* cubic Zr4CO3 (Pm-3m): PBEsol cell volume V 95.44 Å³, number of atoms in the cell 8
* tetragonal FePtNi6 (P4/mmm): PBEsol cell volume (Z = 1) 89.16 Å³
* monoclinic In4Al2NSb5 (Pm): MS-B86bl conventional cell volume (12 atoms) 356.5 Å³
* hexagonal In2SnAs (P6_3/mmc): PBEsol unit cell volume (Z = 2) 201.2 Å³